Simulation summary

formula & space group & system & method & remark & result \\
\hline
Sn2CdS3 & I4/mmm & - & r²SCAN+rVV10 & - & DOS within ~0.2 eV of E$_{F}$ 0.045 states/eV per atom \\
LiMnBi & P4/nmm & - & WC & not the ground state & DOS within ~0.2 eV of E$_{F}$ 0.645 states/eV per atom; near-E$_{F}$ spin polarization -42.20 %; highest spin moment of any atom 4.238 Bohr magnetons \\
orthorhombic Hf$_{2}$Nb$_{2}$CN$_{3}$ & Pmmm & - & HSE06 & - & DOS within ~0.2 eV of E$_{F}$ 0.299 states/eV per atom \\
Sc3RuIr2Ga3 & P-62m & - & vdW-DF-cx & doubtful & DOS within ~0.2 eV of E$_{F}$ 0.769 states/eV per atom \\
orthorhombic LaCoH$_{5}$ & Immm & - & r2SCAN & - & DOS within ~0.2 eV of E$_{F}$ 0.100 states/eV per atom \\
orthorhombic AgSn$_{2}$Te$_{3}$ & Immm & - & rMS-RPBEl & - & DOS within ~0.2 eV of E$_{F}$ 0.380 states/eV per atom \\
HfIr2B2 & I4/mmm & on the lattice of HfCo2B2 & LDA & - & DOS within ~0.2 eV of E$_{F}$ 0.376 states/eV per atom \\
tetragonal Au$_{2}$In$_{3}$Sb & P$\bar{4}$m2 & - & HSE06 & - & DOS within ~0.2 eV of E$_{F}$ 0.310 states/eV per atom \\
tetragonal YCuGa$_{5}$ & P4/mmm & - & r2SCAN & - & DOS within ~0.2 eV of E$_{F}$ 0.353 states/eV per atom \\
Sc2AsSe & P4/mmm & - & rev-vdW-DF2 & - & DOS within ~0.2 eV of E$_{F}$ 0.408 states/eV per atom; Fermi-surface average of v$_{F}$ 6.025 10⁵ m/s \\
trigonal PtHfMoS$_{6}$ & P3m1 & - & rMGGAC & - & DOS within ~0.2 eV of E$_{F}$ 0.173 states/eV per atom \\
tetragonal Ta$_{2}$W$_{3}$ (001) & P4/mmm & thickness t = 8.0 Å & optB88-vdW & - & DOS within ~0.2 eV of E$_{F}$ 1.398 states/eV per atom \\
orthorhombic TaNbWSi$_{6}$ & Fmm2 & - & HSE06 & - & DOS within ~0.2 eV of E$_{F}$ 0.213 states/eV per atom \\
tetragonal Ti$_{4}$Cr & I4/m & -3% (001) biaxial strain & HSE06 & - & DOS within ~0.2 eV of E$_{F}$ 0.883 states/eV per atom; strain energy 22.77 meV atom⁻¹; mean biaxial stress (tension positive) -7.541 GPa \\
tetragonal Zn$_{2}$AuAl & P4/mmm & - & LDA & doubtful & DOS within ~0.2 eV of E$_{F}$ 0.278 states/eV per atom; Fermi-surface average of v$_{F}$ 11.04 10⁵ m/s \\
cubic FeNi$_{3}$S$_{4}$ & P$\bar{4}$3m & - & r2SCAN & - & DOS within ~0.2 eV of E$_{F}$ 0.500 states/eV per atom; near-E$_{F}$ spin polarization 52.77 %; highest spin moment of any atom 1.932 Bohr magnetons \\
tetragonal Au$_{5}$Pd & P4/mmm & - & PBEsol & - & DOS within ~0.2 eV of E$_{F}$ 0.338 states/eV per atom \\
hexagonal Zr$_{3}$PdCu$_{2}$Al$_{3}$ & P$\bar{6}$2m & - & LDA & - & DOS within ~0.2 eV of E$_{F}$ 0.487 states/eV per atom \\
rhombohedral Nb$_{3}$V$_{3}$RhGa & R3 & - & MS2 & - & DOS within ~0.2 eV of E$_{F}$ 1.079 states/eV per atom \\
tetragonal Ag$_{2}$Zn & I4/mmm & - & PBEsol & - & DOS within ~0.2 eV of E$_{F}$ 0.283 states/eV per atom; Fermi-surface average of v$_{F}$ 11.44 10⁵ m/s \\
monoclinic NbRh (001) & P2/m & thickness t = 18.0 Å & LDA & - & DOS within ~0.2 eV of E$_{F}$ 1.031 states/eV per atom \\
tetragonal V$_{2}$FePd$_{5}$ & I4/mmm & fixed Co$_{2}$FePd$_{5}$ cell & PBEsol+SOC & - & DOS within ~0.2 eV of E$_{F}$ 1.042 states/eV per atom; highest spin moment of any atom 3.118 Bohr magnetons; maximum magnitude of the site-projected orbital moment 0.080 Bohr magnetons \\
TaRh2Zn & I4/mmm & - & SCAN+rVV10 & - & DOS within ~0.2 eV of E$_{F}$ 0.279 states/eV per atom; Fermi-surface average of v$_{F}$ 7.079 10⁵ m/s \\
orthorhombic Ca$_{2}$Cu$_{3}$ & Immm & - & WC & - & DOS within ~0.2 eV of E$_{F}$ 0.496 states/eV per atom \\